Calculated properties

When MgGa2 (space group R-3m) is calculated with HSE06, the calculated band gap is 0.0 eV. When CaPbTe2 (space group P4/mmm) is calculated with HSE06, the calculated band gap is 1.4 eV. When Al2W3N6 (space group P6322) is calculated with HSE06, the calculated band gap is 1.2 eV. We ran GW (G0W0 from HSE06) on Mg7Be16N15 (space group C2/m) (start: HSE06) and found that its calculated band gap is 3.5 eV. When GaSCl (space group Amm2) (+1.5% (001) biaxial strain) is calculated with HSE12, the calculated band gap is 4.1 eV. When C12H8N4O14Pr2 (space group C2/c) is calculated with r2SCAN+rVV10 (remark: 4f levels left out), the calculated band gap is 3.7 eV. When BaCuB2O5 (space group C2) is calculated with r2SCANh, the calculated band gap is 3.1 eV. We ran HSE06 on BaMgCo2F8 (space group P-1) and found that its calculated band gap is 4.9 eV. When Mn2Zr2CSn2 (space group I4/mmm) (fixed Mn2Zr2CGe2 cell) is calculated with HSEsol, the calculated band gap is 0.0 eV. When GdAg12Cd5InSn5Te12Se12 (space group C2) is calculated with HSE06, the calculated band gap is 0.7 eV. When Y4Ag4Se3STe4 (space group Pm) is calculated with r²SCAN, the calculated band gap is 1.9 eV. When KHgSbTe3 (space group Pmn21) is calculated with G0W0 with spin-orbit coupling, the calculated band gap is 1.7 eV. When ScFeIn2 (space group Cmcm) is calculated with r²SCAN, the calculated band gap is 0.0 eV. When BaVTe3 (space group Cmc21) is calculated with HSE06, the calculated band gap is 0.0 eV. We ran r²SCAN on Mg2PdIn5 (space group Cmcm) and found that its calculated band gap is 0.0 eV. We ran HISS on Ba2La4FeCo (space group R3m) (superlattice period 1 + 1) and found that its calculated band gap is 0.0 eV.